NdRhIn (P-62m)
functional: r²SCAN
product of resistivity and electron mean free path along the least favourable axis: 24.5 ×10⁻¹⁶ Ω m²

SrMgZn2Ga (I4mm)
functional: r²SCAN
product of resistivity and electron mean free path along the least favourable axis: 14.0 ×10⁻¹⁶ Ω m²

HfZrTiNi3PdAs4 (Pm)
functional: r²SCAN
product of resistivity and electron mean free path along the least favourable axis: 289 ×10⁻¹⁶ Ω m²

Y2Fe5Al5 (No. 47)
functional: r²SCAN
product of resistivity and electron mean free path along the least favourable axis: 34.9 ×10⁻¹⁶ Ω m²

V8W (No. 139)
functional: r²SCAN
product of resistivity and electron mean free path along the least favourable axis: 10.8 ×10⁻¹⁶ Ω m²

Ti5NbFe6 (Immm)
functional: r²SCAN
product of resistivity and electron mean free path along the least favourable axis: 11.5 ×10⁻¹⁶ Ω m²
spin polarization of the current: 18 %

La4Y3 (No. 139)
functional: r²SCAN
product of resistivity and electron mean free path along the least favourable axis: 62.7 ×10⁻¹⁶ Ω m²
spin polarization of the current: -3 %

LaYPTe (No. 160)
functional: r²SCAN+rVV10
product of resistivity and electron mean free path along the least favourable axis: 139 ×10⁻¹⁶ Ω m²

La5Ag4Ga (No. 123)
functional: r²SCAN
product of resistivity and electron mean free path along the least favourable axis: 21.5 ×10⁻¹⁶ Ω m²
spin polarization of the current: -8 %

LaAu2ZnGa2 (No. 164)
functional: r²SCAN
product of resistivity and electron mean free path along the least favourable axis: 20.0 ×10⁻¹⁶ Ω m²

Sc4Co2Au (R-3m)
functional: r²SCAN
product of resistivity and electron mean free path along the least favourable axis: 25.3 ×10⁻¹⁶ Ω m²

Ta4Pt5Zn (No. 123)
functional: r²SCAN
product of resistivity and electron mean free path along the least favourable axis: 21.9 ×10⁻¹⁶ Ω m²

NiRh5In6 (P2/m)
functional: r²SCAN
product of resistivity and electron mean free path along the least favourable axis: 20.5 ×10⁻¹⁶ Ω m²

ScAl8 (No. 139)
functional: r²SCAN
product of resistivity and electron mean free path along the least favourable axis: 11.9 ×10⁻¹⁶ Ω m²

InGa5 (Immm)
functional: r²SCAN
product of resistivity and electron mean free path along the least favourable axis: 13.7 ×10⁻¹⁶ Ω m²

Sr2Pt6AlB (No. 166)
functional: r²SCAN
product of resistivity and electron mean free path along the least favourable axis: 32.4 ×10⁻¹⁶ Ω m²

SrZnGa2Sn (No. 44)
functional: r²SCAN
product of resistivity and electron mean free path along the least favourable axis: 64.1 ×10⁻¹⁶ Ω m²

CoAu3Zn4 (No. 123)
functional: r²SCAN
product of resistivity and electron mean free path along the least favourable axis: 18.4 ×10⁻¹⁶ Ω m²

HfNbSn4 (No. 140)
functional: r²SCAN
product of resistivity and electron mean free path along the least favourable axis: 27.1 ×10⁻¹⁶ Ω m²

Mg5Au2Sn2 (No. 64)
functional: r²SCAN
product of resistivity and electron mean free path along the least favourable axis: 23.9 ×10⁻¹⁶ Ω m²

V2CoPt3 (No. 65)
functional: r²SCAN
product of resistivity and electron mean free path along the least favourable axis: 49.4 ×10⁻¹⁶ Ω m²

La5YN4 (No. 12)
functional: r²SCAN
product of resistivity and electron mean free path along the least favourable axis: 43.6 ×10⁻¹⁶ Ω m²
spin polarization of the current: 7 %

Sc4CoNi2Cu (No. 166)
functional: r²SCAN
product of resistivity and electron mean free path along the least favourable axis: 47.3 ×10⁻¹⁶ Ω m²

Sr2IrPt3Sb4 (P-4m2)
functional: r²SCAN
product of resistivity and electron mean free path along the least favourable axis: 57.0 ×10⁻¹⁶ Ω m²